Calculated properties

Crystal & Symmetry & Functional & Reflectance (λ = 450 nm) [%] & Reflectance (λ = 550 nm) [%] & Reflectance (λ = 633 nm) [%] & Reflectance (λ = 650 nm) [%] \\
\hline
orthorhombic La$_5$YAu$_6$ & Immm & r²SCAN & 47 & 68 & 58 & 57 \\
tetragonal Sr$_2$MgPt$_4$Sb$_3$ & P$\bar{4}$m2 & r²SCAN & 42 & 50 & 48 & 49 \\
orthorhombic PtAsS & Pca2$_1$ & r²SCAN & 44 & 41 & 33 & 31 \\
tetragonal BaNd$_2$Mn$_2$O$_7$ & I4/mmm & r2SCAN+U & 9 & 7 & 15 & 14 \\